DFT results

* C8H26Al2N4 (P-1), at 3 GPa: rVV10 volume 7.1 Å³ per atom
* ordered BaZnSn0.5Ge0.5 (P-6m2, #187): DFT-r2SCAN volume 29.7 Å³ per atom